Simulation summary

According to r²SCAN, InPt15Mg4 (P4/mmm, No. 123) has a Mg–Pt nearest-neighbor distance of 2.77 Å, a first-neighbor distance r(Pt–Pt) of 2.77 Å and a Pt–In nearest-neighbor distance of 2.79 Å.

According to r²SCAN, fcc neptunium dihydride has a Np–H nearest-neighbor distance of 2.31 Å.

According to r²SCAN, Al2Au3NiHf2 (P3m1, No. 156) has a Ni–Al nearest-neighbor distance of 2.53 Å, an Au–Al nearest-neighbor distance of 2.63 Å, a Hf–Ni nearest-neighbor distance of 2.68 Å and a Hf–Au nearest-neighbor distance of 2.71 Å.

At the r²SCAN level, MnAgBaSe3 (P21/m, No. 11) shows a Mn–Se nearest-neighbor distance of 2.50 Å, an Ag–Se nearest-neighbor distance of 2.61 Å and a Ba–Se nearest-neighbor distance of 3.28 Å.

At the r²SCAN level, Pt3Co3Ti2 (Pmmm, No. 47) shows a Ti–Co nearest-neighbor distance of 2.60 Å and a Co–Pt nearest-neighbor distance of 2.62 Å.

According to r²SCAN, Pd5Ba12O2 (C2/m, No. 12) has a Ba–O nearest-neighbor distance of 2.76 Å and a Ba–Pd nearest-neighbor distance of 3.10 Å.

According to r²SCAN, NbPd9Al2 (P4/mmm) has a Pd–Al nearest-neighbor distance of 2.68 Å, a Nb–Pd nearest-neighbor distance of 2.75 Å and a first-neighbor distance r(Pd–Pd) of 2.75 Å.

According to r²SCAN, GaZnCa (C2/m, No. 12) has a Zn–Ga nearest-neighbor distance of 2.59 Å and a Ca–Zn nearest-neighbor distance of 3.07 Å.

According to r²SCAN, InCoTi2 (C2/m, No. 12) has a Ti–Co nearest-neighbor distance of 2.39 Å and a Co–In nearest-neighbor distance of 2.67 Å.

According to r²SCAN, SnMgHo (I4/mmm, No. 139) has a Mg–Sn nearest-neighbor distance of 3.07 Å and a Ho–Sn nearest-neighbor distance of 3.11 Å.

According to r2SCAN+rVV10, VU3Tl3Se8 (R-3m, No. 166) has a V–Se nearest-neighbor distance of 2.72 Å, a U–Se nearest-neighbor distance of 2.85 Å and a Tl–Se nearest-neighbor distance of 3.25 Å.

At the r²SCAN level, ordered Ga0.8125Al0.1875 (P1, No. 1) shows a first-neighbor distance r(Ga–Ga) of 2.68 Å and a Ga–Al nearest-neighbor distance of 2.72 Å.

According to r²SCAN, AlNaAs2O7 (P21/c, No. 14) has an As–O nearest-neighbor distance of 1.65 Å, an Al–O nearest-neighbor distance of 1.88 Å and a Na–O nearest-neighbor distance of 2.27 Å.

According to r²SCAN, SnBaSi2O6 (Cmcm, No. 63) has a Si–O nearest-neighbor distance of 1.61 Å, a Sn–O nearest-neighbor distance of 2.22 Å and a Ba–O nearest-neighbor distance of 2.81 Å.

At the r2SCAN+rVV10 level, Nd(NO3)(SO4)·3H2O (P21/m, No. 11) shows a H–O nearest-neighbor distance of 0.97 Å, a N–O nearest-neighbor distance of 1.23 Å, a S–O nearest-neighbor distance of 1.47 Å and a Nd–O nearest-neighbor distance of 2.42 Å.

According to r2SCAN+rVV10, C12H6Br4 (C2/c, No. 15) has a C–H nearest-neighbor distance of 1.08 Å, a first-neighbor distance r(C–C) of 1.38 Å and a C–Br nearest-neighbor distance of 1.90 Å.